First-principles data

1. Ti6Se7S2 (R-3): r2SCAN meta-GGA unit-cell volume (hexagonal axes) 929.2 Å³, number of formula units Z 3, volume per atom 20.65 Å³
2. Ti₆SiC₂F₆ (P3̄1m): rev-vdW-DF2 unit-cell volume 185.1 Å³, number of formula units Z 1
3. Cs₂₀As₄PoS₁₅F₈ (Cm): HSEsol unit-cell volume 3425 Å³, number of formula units Z 2
4. LiCuTe (lithium copper telluride) (P6₃mc): r²SCAN+rVV10 unit-cell volume (Z = 2) 111.1 Å³, volume per atom 18.52 Å³
5. KNb₁₂C₆O₆ (P3̄1m): r2SCAN meta-GGA unit-cell volume (Z = 1) 357.2 Å³
6. sodium peroxide (R3̄m): r2SCAN meta-GGA unit-cell volume (hexagonal axes) 76.56 Å³, number of atoms in the cell 6
7. cubic LiRhO₂: DFT (PBE) unit-cell volume 629.1 Å³, number of atoms in the cell 64
8. PdCrO₄ (palladium chromium oxide) (Cmmm): r2SCAN meta-GGA unit-cell volume 119.6 Å³, number of formula units Z 2
9. K₃BP₂ (Immm): r²SCAN+rVV10 unit-cell volume (Z = 2) 346.6 Å³, volume per atom 28.88 Å³
10. In₄Ga₃N₆As (R3m): GFN1-xTB (tight binding) unit-cell volume (hexagonal axes, Z = 3) 672.1 Å³
11. tin(IV) carbonate (Pa3̄): r²SCAN+rVV10 unit-cell volume 421.9 Å³, number of formula units Z 4, volume per atom 11.72 Å³
12. A15 V₃Sn: RPBE unit-cell volume 125.0 Å³, number of formula units Z 2
13. manganese aluminum germanide (I4mm): rSCAN unit-cell volume (6 atoms) 76.43 Å³
14. intermetallic Mg₃Ir (P6₃cm): r2SCAN meta-GGA unit-cell volume 438.5 Å³, number of atoms in the cell 24
15. Y₂Mn₃CoGe₄ (yttrium manganese cobalt germanide) (P4̄m2): PET-OMat-S (machine-learned potential) unit-cell volume (10 atoms) 167.0 Å³
16. HfTiNbN₃ (hafnium titanium niobium nitride) (I4mm): r2SCAN meta-GGA unit-cell volume 128.9 Å³, number of formula units Z 2
17. hafnium oxide (Pca2₁): SevenNet-l3i5 (machine-learned potential) unit-cell volume (Z = 4) 135.3 Å³
18. Ni5P2 (Ibam): r2SCAN meta-GGA unit-cell volume (28 atoms) 296.8 Å³
19. intermetallic Al₃In (Pm3̄m): MACE-MPA-0 (machine-learned potential) unit-cell volume 75.35 Å³, number of formula units Z 1
20. intermetallic Ca₂Pd₅Sn₃ (Cmc2₁): r2SCAN meta-GGA unit-cell volume 801.2 Å³, number of formula units Z 4
21. ordered Hf₀.₅Ti₀.₅O₂ (P2₁/m): MACE-MPA-0+D3(BJ) (machine-learned potential) (remark: doubtful) unit-cell volume 228.0 Å³, number of atoms in the cell 12, volume per atom 19.00 Å³
22. Ti5Si3 (P63/mcm): r²SCANh unit-cell volume (Z = 2) 243.4 Å³
23. Hf₂TaNbSiGe (C2/c): HISS unit-cell volume 428.7 Å³, number of formula units Z 4
24. Ti₂GeO₆ (P4₂/mnm): r2SCAN meta-GGA unit-cell volume 181.3 Å³, number of atoms in the cell 18
25. intermetallic Ti₃Pd₅ (P4/mmm): rev-vdW-DF2 unit-cell volume (8 atoms) 122.9 Å³
26. potassium hydrosulfide (P2₁/m): HSE06 hybrid DFT unit-cell volume (6 atoms) 142.5 Å³, volume per atom 23.75 Å³
27. NbMoN₂ (niobium molybdenum nitride) (P3̄m1): DFT (PBEsol) unit-cell volume 40.72 Å³, number of atoms in the cell 4
28. BaCuAlH₆ (barium copper aluminum hydride) (F4̄3m): DFT (PBEsol) unit-cell volume (Z = 4) 407.1 Å³
29. intermetallic CoAgCu₃ (R3m): EAM (force field) unit-cell volume (hexagonal axes, 15 atoms) 195.2 Å³, volume per atom 13.02 Å³
30. ordered Sn₀.₇₅Ge₀.₂₅O₂ (C2/m): rigid-ion Morse (force field) unit-cell volume (24 atoms) 270.7 Å³
31. MgVPO₆ (Cm): HSE06 hybrid DFT unit-cell volume (18 atoms) 218.3 Å³
32. Sc3SbSe2Te4 (R3m): r²SCAN+D3(BJ) unit-cell volume (hexagonal axes) 860.8 Å³, number of atoms in the cell 30, volume per atom 28.69 Å³